When C<sub>32</sub>H<sub>28</sub>F<sub>6</sub>N<sub>8</sub>O<sub>4</sub>Zn [P-1] is calculated with r2SCAN+rVV10, the electric field gradient (EFG) V<sub>zz</sub> at zinc nuclei is 5.45 ×10²¹ V/m², the asymmetry parameter of the electric field gradient at Zn is 0.16, the Zn quadrupolar coupling constant C<sub>Q</sub> (absolute value) is 16.1 MHz and the highest zero-field quadrupole resonance frequency of the Zn nuclei is 4.80 MHz.
When monolayer PtTe2 on NbS2 is calculated with r2SCAN+rVV10, the work per unit area to rigidly separate the interface is 0.406 J/m^2, the vertical separation d<sub>z</sub> at the interface is 3.079 angstrom, the WF of the contact is 6.283 eV and the change in vacuum level upon adsorption of the 2D material is -1.432 eV.
When a Th<sub>2</sub>Ag(211) slab [I4/mcm] (outermost layer Ag, subsurface Th) is calculated with DFT (r2SCAN), the specific surface energy is 1.1 J/m^2.
When Ba<sub>14</sub>SrIr [Imm2] is calculated with DFT (r2SCAN), the mean net atomic charge of Ba from Bader analysis is 0.21 e, the mean net atomic charge of Sr from Bader analysis is -0.59 e and the mean net atomic charge of Ir from Bader analysis is -2.32 e.
We ran r2SCAN+rVV10 on KGaTe3 [P1] and found that its ΔE<sub>f</sub> is -0.6 eV atom⁻¹.
We ran hybrid DFT (HSE06) on FeCoNiGa [F-43m] and found that its calculated band gap in one spin channel is 1.41 eV.
We ran r2SCAN with HSE06 band edges on Zn on the Ag site (ZnAg) in AgZn<sub>2</sub>GaO<sub>4</sub> [I-42m] (chemical potentials set by the host's decomposition products) (remark: further charges may be stable) and found that its ΔE<sub>f</sub>(q = +1) with the Fermi energy at the VBM is -1.28 eV and its ΔE<sub>f</sub>(q = 0) with the Fermi energy at the VBM is 0.34 eV.
When Hf3Pd12Ga [P4/mmm] is calculated with DFT (r2SCAN), the bare plasma frequency ω<sub>pl</sub> is 2.55 eV, the √⟨v_F²⟩ is 5.66 ×10⁵ m/s, the product of electrical resistivity ρ and carrier mean free path λ is 45.6 ×10⁻¹⁶ Ω m², the min. plasma freq. is 1.85 eV, the largest intraband plasma frequency is 2.84 eV and the best-axis ρλ is 35.8 ×10⁻¹⁶ Ω m².
We ran vdW-DF3-opt2 on MoSi2-type Ti2Pd [I4/mmm] (-0.75% biaxial strain in the (110) plane) and found that its calculated band gap E<sub>g</sub> is 0.0 eV.
When the (100) face of indium sesquioxide (In<sub>2</sub>O<sub>3</sub>) [C2/m] is calculated with DFT (r2SCAN), the specific surface energy is 1.0 J/m^2.
When Ag<sub>2</sub>NiSnF<sub>8</sub> [P2/m] is calculated with r2SCAN+U, the average electron effective mass is 0.56 m₀.
When TlMnF<sub>6</sub> [P-1] is calculated with r2SCAN+U, the E above hull is 24 meV atom⁻¹, the ρ is 5.56 g/cm^3 and the formation energy with SOC is -2.357 eV atom⁻¹.
When La<sub>6</sub>Al<sub>2</sub>Ge [P-62m] is calculated with DFT (r2SCAN), the mean atomic volume is 32 Å³/atom.
When LaBiO3 [Pnma] is calculated with DFT-LDA (remark: doubtful), the average electron effective mass is 0.94 m₀.
We ran r2SCAN + spin-orbit coupling on conduction electrons in InTeBr [P2<sub>1</sub>/c] and found that its peak thermoelectric power factor per relaxation time at 300 K is 7.5 ×10¹⁰ W/(m K² s), its peak thermoelectric power factor per relaxation time at 600 K is 16 ×10¹⁰ W/(m K² s) and its peak thermoelectric power factor per relaxation time at 900 K is 24 ×10¹⁰ W/(m K² s).
When La<sub>5</sub>Te<sub>6</sub> [C2/m] is calculated with r2SCAN+rVV10 (remark: metallic, and in good metals electrons carry most of the heat), the bulk-to-shear modulus ratio is 1.86, the longitudinal acoustic velocity is 3.57 km s⁻¹, the transverse elastic wave velocity v<sub>t</sub> is 2.00 km s⁻¹, the average elastic wave velocity v<sub>m</sub> is 2.22 km s⁻¹, the Θ<sub>D</sub> is 200 K and the minimum lattice thermal conductivity is 0.38 W/(m K).
We ran r2SCAN and HSE06 on Na<sub>4</sub>IrO<sub>4</sub> [I4/m] and found that its ε<sub>s</sub> is 8.
When Au<sub>3</sub>Sn<sub>2</sub>Sb<sub>2</sub> [C2/m] is calculated with r2SCAN+rVV10, the electric field gradient (EFG) V<sub>zz</sub> at tin nuclei is 10.7 ×10²¹ V/m², the asymmetry parameter of the electric field gradient at Sn is 0.09, the electric field gradient (EFG) V<sub>zz</sub> at antimony nuclei is -13.6 ×10²¹ V/m², the asymmetry parameter of the electric field gradient at Sb is 0.83, the Sb quadrupolar coupling constant C<sub>Q</sub> (absolute value) is 178 MHz and the highest zero-field quadrupole resonance frequency of the Sb nuclei is 48.5 MHz.
When a CsAg<sub>3</sub>Se<sub>2</sub>(20-1) slab [C2/m] (outermost layer Ag, subsurface AgSe, from the bulk band edges) is calculated with hybrid DFT (HSE06), the surface ionisation energy is 4.6 eV.
We ran r2SCAN with HSE06 band edges on a native O interstitial (O<sub>i</sub>) in hexagonal yttrium(III) oxide [P-3m1] (in the growth regime where the defect forms most readily) and found that its midgap formation energy is 1.08 eV.
We ran DFT (r2SCAN) on Mg<sub>3</sub>Ta<sub>6</sub>O<sub>11</sub> [P-3m1] (temperature: 300) and found that its r2SCAN-BTE phonon thermal conductivity at 300 K, maximised over all directions is 18.68 W/(m K), its isotope-pure κ<sub>ph</sub> at T = 300 K, averaged over directions (BTE, r2SCAN) is 17.09 W/(m K), its four-phonon scattering rate of heat-carrying phonons normalized to their total rate at 300 K (Boltzmann equation, r2SCAN functional) is 1.6 %, its κ-weighted median phonon MFP (r2SCAN, BTE, 300 K) is 137.3 nm, its κ<sub>L</sub> along a at 300 K (BTE, r2SCAN) is 18.68 W/(m K) and its b-axis κ<sub>l</sub> at T = 300 K obtained by solving the BTE with the r²SCAN functional is 18.68 W/(m K).
When CsTl<sub>2</sub>Fe<sub>3</sub>O<sub>6</sub> [P321] is calculated with r2SCAN+rVV10, the E(trial's own order) − E(lowest order found, collinear or not) is 0.0 meV per magnetic atom, the noncollinear stabilization energy with the crystal structure held fixed is 0.0 meV per magnetic atom, the noncollinear stabilization energy relative to the most stable collinear configuration is 0.0 meV per magnetic atom, the energy gain of noncoplanar order over the lowest coplanar or collinear state is 0.0 meV per magnetic atom, the E<sub>FM</sub> − E<sub>min</sub> (minimum over collinear and non-collinear orders) is 468 meV per magnetic atom and the magnetisation with non-collinear order allowed is 0.00 T.
When Co<sub>6</sub>Al<sub>5</sub>CdSi<sub>3</sub> [P31m] (mid pair) is calculated with hybrid DFT (HSE06) (remark: doubtful: it includes the strain energy of another functional's geometry), the pair association energy (negative favors association) is -0.234 eV.
When PaSbS4 [C2/m] is calculated with r2SCAN+rVV10, the calculated minimum direct energy gap is 1.38 eV and the calculated E<sub>g</sub>^SOC is 1.05 eV.
We ran r2SCAN+rVV10 on the (100) surface of Cs2Pb2O3 [I213] and found that its surface ionisation energy is 2.3 eV.
When a substitutional Zr impurity at the Li site (ZrLi) in ferroelectric LN (in the growth regime where the defect forms most readily) is calculated with r2SCAN with HSE06 band edges (remark: further charges may be stable), the ΔE<sub>f</sub>(q = +3) with the Fermi energy at the VBM is -10.76 eV and the ΔE<sub>f</sub>(q = +2) with the Fermi energy at the VBM is -6.55 eV.
When C6H6FeN3O2S [P-1] is calculated with r2SCAN+rVV10, the mean net atomic charge of Fe from Bader analysis is 0.99 e, the mean net atomic charge of C from Bader analysis is 0.15 e, the mean net atomic charge of O from Bader analysis is -0.44 e, the mean net atomic charge of N from Bader analysis is -0.39 e, the mean net atomic charge of H from Bader analysis is 0.07 e and the mean net atomic charge of S from Bader analysis is -0.25 e.
When holes in ZrTe5 [Cmcm] is calculated with r2SCAN + spin-orbit coupling (remark: The undoped crystal's own electrons and holes change the coefficient by 10 μV/K or more up to 10¹⁹ per cm³ at 300 K, up to 10²⁰ at 600 K and up to 10²⁰ at 900 K, and the second set's often at heavier doping and lower temperature too. Those values, of which some even have their sign reversed, hang on the gap, and on giving electrons and holes the same relaxation time. r2SCAN usually makes a gap too narrow. HSE06 gives these bands a gap of 0.07 eV), the Seebeck coefficient at 900 K and a carrier concentration of 1e+18 cm⁻³ is -29 uV/K, the Seebeck coefficient at 900 K and a carrier concentration of 1e+20 cm⁻³ is 85 uV/K and the Seebeck coefficient at 900 K and a carrier concentration of 1e+21 cm⁻³ is 55 uV/K.
We ran HSE06 + spin-orbit coupling on conduction electrons in Ca<sub>10</sub>(PO<sub>4</sub>)<sub>6</sub>Se [P-3] and found that its Seebeck coefficient at 300 K and a carrier concentration of 1e+18 cm⁻³ is -467 uV/K, its Seebeck coefficient at 300 K and a carrier concentration of 1e+19 cm⁻³ is -273 uV/K, its Seebeck coefficient at 300 K and a carrier concentration of 1e+20 cm⁻³ is -110 uV/K and its Seebeck coefficient at 300 K and a carrier concentration of 1e+21 cm⁻³ is -27 uV/K.
When quartz (silicon dioxide) [P3<sub>2</sub>21] is calculated with DFT (r2SCAN), the high-frequency dielectric constant is 2.38, the ionic contribution to the dielectric constant is 2.08, the index of refraction (n) is 1.54, the double refraction is 0.009, the sub-bandgap reflectance is 0.046 and the electronic dipole polarizability is 2.85 Å³ per formula unit. Experimentally, it has an electronic permittivity of 2.4 (α-quartz), a refractive index of 1.544 (quartz, at 589 nm, birefringent) and a size of the birefringence of 0.009 (quartz (amethyst), single crystal).
We ran DFT (r2SCAN) on Am<sub>2</sub>Ta<sub>2</sub>O<sub>7</sub> [Fd-3m] and found that its mean atomic volume is 14 Å³/atom.
We ran r2SCAN+rVV10 on La<sub>2</sub>AsS [P4/mmm] and found that its shear modulus is 45.8 GPa, its Young's modulus is 115 GPa, its Poisson's coefficient ν is 0.26, its ρ is 5.84 g/cm^3, its K is 79.2 GPa and its universal anisotropic index is 1.3.